With r2SCAN+SOC, we obtain for Ti2In2N (space group R-3m) a conventional cell volume (hexagonal axes, Z = 3) of 246.5 Å³.

Calculations on Mg3Zn2O5 (space group Immm) with DFT-PBEsol yield a conventional cell volume of 190.1 Å³ and a number of formula units Z of 2.

Calculations on Mn2Fe3Ge2 (space group R3m) with DFT-PBE yield a conventional cell volume (hexagonal axes) of 262.7 Å³, a number of formula units Z of 3 and a volume per atom of 12.51 Å³.

With DFT-PBE, we obtain for GdMg2 (space group P6/mmm) a conventional cell volume (3 atoms) of 79.47 Å³.

Calculations on BeHf (space group Cmcm) with DFT-r2SCAN yield a conventional cell volume of 124.5 Å³ and a number of formula units Z of 4.

Calculations on Ni3Si4 (space group C2/m) with DFT-r2SCAN yield a conventional cell volume of 178.6 Å³ and a number of atoms in the cell of 14.

Calculations on GdRhPO (space group P4/nmm) with DFT-r2SCAN yield a conventional cell volume of 127.5 Å³ and a number of atoms in the cell of 8.

Calculations on SnSi5 (space group I-4m2) with PET-OMAD-S (machine-learned potential) yield a conventional cell volume (12 atoms) of 265.3 Å³ and a volume per atom of 22.11 Å³.